Computed values

With DFT (r2SCAN), we obtain for hexagonal B₂Hf an elastic compliance sum S11 + S12 at 0 K of 1.65 1/TPa, an elastic compliance S13 at 0 K of -0.44 1/TPa and an elastic compliance S33 at 0 K of 2.46 1/TPa.
With r²SCAN+U+rVV10, we obtain for RbK2MnCl6 in P21/c a magnitude of C_Q(K) of 1.68 MHz, a highest zero-field quadrupole resonance frequency of the K nuclei of 0.932 MHz, a main component V_zz of the EFG tensor at Mn of -4.68 ×10²¹ V/m², a η of the EFG at Mn of 0.20, a magnitude of C_Q(Mn) of 37.3 MHz and a highest zero-field quadrupole resonance frequency of the Mn nuclei of 11.1 MHz.
Calculations on MnO₄Ru₈Ti₃Zr₁₂ in R3̄m (double counting: fixed, bands: r2scan, kelvin: 600) with r²SCAN+DMFT at 600 K with a fixed double counting yield a spectral weight on magnetic ions normalised to the total at the poorer edge of the DMFT energy gap, assigned 0 if there is no gap or a broad band sets it of 0.00 %.
Calculations on Au₅BO₄ in P1 with DFT (r2SCAN) yield a cell volume per atom of 15.2 Å³ per atom.
Calculations on Mg2Ga2Al3 in C2/m with vdW-DF3-opt1 (remark: doubtful: it includes the strain energy of another functional's geometry) yield an E_f of -0.07 eV per atom.
Calculations on As₂BaPd in Cmcm with DFT (r2SCAN) yield a ⟨V_Bader⟩(Ba) of 25.8 Å³, a ⟨V_Bader⟩(Pd) of 19.8 Å³ and a ⟨V_Bader⟩(As) of 24.5 Å³.
Calculations on AgCuLa₂ in Pmc2₁ with DFT (r2SCAN) yield an E_f of -0.20 eV per atom.
With DFT (r2SCAN), we obtain for Li₅O₆Os in C2/m a cell volume per atom of 8.5 Å³ per atom.
Calculations on Ag₄BiNi₄ in I4/mmm (using the Ag₄Cd₄Bi cell parameters) with DFT (r2SCAN) yield an average nearest-neighbor distance of 2.604 Å and a mean distance d_avg of the 12 nearest atoms from the Ni site of 2.960 Å.
With DFT (r2SCAN), we obtain for CaP2 in P21/c an elastic constant C11 of 77.9 GPa, an elastic constant C12 of 19.5 GPa, an elastic constant C13 of 21.8 GPa, an elastic constant C22 of 74.9 GPa, an elastic constant C23 of 18.7 GPa and an elastic constant C33 of 74.3 GPa.
Calculations on Cs₂NiP₂S₆ in P2₁/c with r²SCAN+rVV10 yield a Pugh's ductility index (B/G) of 1.85, a compressional wave velocity of 3.33 km s⁻¹, a transverse wave speed c_T of 1.87 km s⁻¹, a v_m of 2.08 km s⁻¹, a T_Debye of 209 K and a minimum lattice contribution to the thermal conductivity of 0.45 W m⁻¹ K⁻¹.
Calculations on F₇TiU in P2₁ with r²SCAN+U yield a 300 K effective density of valence-band states N_V of 9.4e+20 per cm³ and an energy separation to the next valence band of the same spin of 0.00 eV.
Calculations on C₁₀H₂₂Cl₆Ga₂Se₂ in P1̄ with r²SCAN+rVV10 yield an E_f of -0.41 eV per atom.
With DFT (r2SCAN), we obtain for B₂O₈Si₂Sr in Pnma a distance to the convex hull of 0.0 meV/atom, a cohesive energy of the solid of 6.56 eV per atom and a calculated density of 3.37 g/cm3.
With HSE06+SOC, we obtain for electron carriers in Ba₄Bi₂O₉ in P1̄ a peak relaxation-time-normalized power factor at 300 K of 3.5 ×10¹⁰ W/(m K² s), a peak relaxation-time-normalized power factor at 600 K of 8.5 ×10¹⁰ W/(m K² s) and a peak relaxation-time-normalized power factor at 900 K of 12 ×10¹⁰ W/(m K² s).
Calculations on Al2BiAs in I-42d with r²SCAN+SOC (remark: The undoped crystal's own electrons and holes change the coefficient by 10 μV/K or more up to 10¹⁸ per cm³ at 900 K, and the second set's often at heavier doping and lower temperature too. Those values hang on the gap, and on giving electrons and holes the same relaxation time. r2SCAN usually makes a gap too narrow. HSE06 gives these bands a gap of 1.08 eV) yield a S (undoped, 600 K) of -276 μV K⁻¹ and a S (undoped, 900 K) of -199 μV K⁻¹.